First-principles data

RaIn₄Se₇ [No. 7] (temperature: 150) was studied in r²SCAN, where its lattice thermal conductivity κ_L in the c direction at 150 K from the phonon BTE with the r2SCAN functional equals 0.41 W/(m·K).